Simulation summary

Compound & Symmetry & Functional & Result \\
\hline
orthorhombic InAu$_{8}$Mg$_{2}$ & Immm & r2SCAN & E$_{hull}$ 51 meV per atom; energy of cohesion 3.32 eV atom⁻¹; DOS at the Fermi level 0.26 per eV per atom; bare Sommerfeld coefficient 6.8 mJ/(mol K²); crystal density 14.39 g/cm3; formation energy with SOC -0.301 eV atom⁻¹ \\
rhombohedral Cu$_{2}$Ni$_{3}$Si$_{2}$ & R$\bar{3}$m & r2SCAN & E$_{hull}$ 67 meV per atom; energy of cohesion 4.74 eV atom⁻¹; DOS at the Fermi level 0.34 per eV per atom; bare Sommerfeld coefficient 5.67 mJ/(mol K²); crystal density 7.48 g/cm3 \\
LaCe$_2$PbSn$_6$ & Cmmm & r2SCAN & E$_{hull}$ 18 meV per atom; energy of cohesion 4.05 eV atom⁻¹; DOS at the Fermi level 0.53 per eV per atom; bare Sommerfeld coefficient 12.5 mJ/(mol K²); crystal density 7.84 g/cm3; formation energy with SOC -0.624 eV atom⁻¹ \\
orthorhombic Al$_{3}$Ru$_{2}$Ni & Cmmm & r2SCAN & E$_{hull}$ 0.0 meV per atom; energy of cohesion 5.45 eV atom⁻¹; DOS at the Fermi level 0.22 per eV per atom; bare Sommerfeld coefficient 3.12 mJ/(mol K²); crystal density 7.40 g/cm3 \\